DFT results

## monoclinic TeSe2 (C2), (20-1) facet, terminated by half a plane of Te over Se, from the bulk band edges
r2SCAN+rVV10 results
surface ionization potential: 4.91 eV

## monoclinic BaVO6P (P21/c), (010) facet, terminated by O over Ba, from the bulk band edges
DFT-HSE06 results
surface ionization potential: 7.61 eV

## hexagonal Ru2MgBa3O9 (P63/mmc), (10-10) facet, terminated by half a plane of Ba2Mg2 over O, from the bulk band edges
DFT-r2SCAN results
surface ionization potential: 3.68 eV

## monoclinic Sr2GeO4 (P21/m), (100) facet, 10.8 Å thick
DFT-PBEsol results
surface ionization potential: 5.76 eV

## hexagonal HfS2 (P63/mmc), (0001) facet, terminated by S over Hf, from the bulk band edges
r2SCAN+rVV10 results
surface ionization potential: 6.65 eV

## rhombohedral TaS2H (R3m), 2D sheet, 4-layer slab
DFT (LDA) results
remark: doubtful
surface ionization potential: 6.40 eV

## monoclinic Bi3AgO6 (P2/m), (10-1) facet, terminated by half a plane of Bi over 2 O, from the bulk band edges
DFT-HSE06 results
surface ionization potential: 6.03 eV

## natrite (Na2CO3), (001) facet, terminated by half a plane of Na over O, from the bulk band edges
DFT-HSE06 results
surface ionization potential: 4.96 eV

## NbV3O10 (P-4m2), (102) surface, ending in 2 O (out of VO3) over V, O (out of VO), NbO (out of NbO3) and 2 O, from the bulk band edges
DFT-HSE06 results
surface ionization potential: 7.98 eV

## Al2SiTe (I-42d), (110) surface, ending in Al over SiTe, from the bulk band edges
DFT-HSE06 results
surface ionization potential: 5.33 eV

## orthorhombic MgSrGe (Pnma), (001) facet, 16.9 Å thick
DFT-HSE06 results
surface ionization potential: 2.33 eV

## monoclinic Ga10Ba3GeO20 (C2/m), (010) facet, terminated by 2 O over 2 Ga, from the bulk band edges
DFT-HSE06 results
surface ionization potential: 8.25 eV

## monoclinic SnPb4S5 (C2/m), (010) facet, 8.3 Å thick
DFT-r2SCAN results
surface ionization potential: 4.60 eV

## 1T-HfSe2 (P-3m1), (0001) facet
r2SCAN+D4 results
surface ionization potential: 5.89 eV

## ScGeBiTe4, 2D sheet, isotropic in-plane strain of +1.5%
DFT-HSE06 results
remark: doubtful
ionization potential: 6.26 eV

## monoclinic InAgTeS (Cc), (11-1) facet, terminated by Te over In, Te and In, from the bulk band edges
r2SCAN+rVV10 results
surface ionization potential: 5.31 eV

## monoclinic Al7BN8 (Cm), (001) facet, terminated by N over Al2N, from the bulk band edges
DFT-HSE06 results
surface ionization potential: 6.30 eV

## rhombohedral CdMgTe2 (R3m), (11-20) facet, terminated by CdMgTe2 over CdMgTe2, from the bulk band edges
DFT-HSE06 results
surface ionization potential: 5.96 eV

## tetragonal SnCd3Se4 (I-42m), (100) facet, 12.5 Å thick
DFT-HSE06 results
surface ionization potential: 5.71 eV

## cubic ZnMg3O4 (Pm-3m), (310) facet, terminated by Mg2O2 over MgZnO2, from the bulk band edges
DFT-HSE06 results
surface ionization potential: 5.27 eV

## orthorhombic Bi2Sr2S5 (Pnma), (100) facet
r2SCAN+rVV10 results
surface ionization potential: 5.66 eV

## orthorhombic MgCs2Ge4 (Pccn), (010) facet
DFT-r2SCAN results
surface ionization potential: 2.85 eV

## monoclinic ZnCdTe2 (Cm), (010) facet, terminated by ZnCdTe2 over ZnCdTe2, from the bulk band edges
r2SCAN+rVV10 results
surface ionization potential: 5.34 eV

## Tl3PaF8 (Pm-3m), (111) surface
DFT-r2SCAN results
surface ionization potential: 7.44 eV

## ErMoB4 (Pbam), (010) surface, ending in B over B and Er, from the bulk band edges
DFT-HSE06 results
remark: 4f levels left out
surface ionization potential: 4.76 eV

## tetragonal AuCs2H5 (I4mm), (100) facet, 9.3 Å thick
HSEsol results
surface ionization potential: 3.60 eV

## monoclinic ScEr3S6 (P21/m), (30-1) facet
r2SCAN+rVV10 results
remark: 4f levels left out
surface ionization potential: 6.28 eV

## trigonal CuMgAs (P3m1), (11-20) facet, 4.1 Å thick
DFT-PBEsol results
surface ionization potential: 4.71 eV

## stillwellite-type BaBAsO5, (21-30) facet, terminated by O (out of BaAsO) over O, BaAs (out of Ba2BAs2O), O, O (out of BO2), O (out of BaAsO), O, BaBAs (out of Ba2BAs2O), BO (out of BO2), 2 O, O, O, O, O, BO (out of BO2) and BaAsO, from the bulk band edges
DFT-r2SCAN results
surface ionization potential: 7.17 eV

## Sr8PtSi2O14 (C2), (20-1) surface, ending in O over SiO, from the bulk band edges
DFT-HSE06 results
surface ionization potential: 5.86 eV

## rhombohedral In4Ba3O9 (R32), (02-27) facet, terminated by Ba2In2O4 (out of Ba3In4O7) over O, from the bulk band edges
DFT-HSE06 results
surface ionization potential: 5.54 eV

## AgIn3As2S2 (P-4m2), (001) surface
r2SCAN+rVV10 results
surface ionization potential: 5.92 eV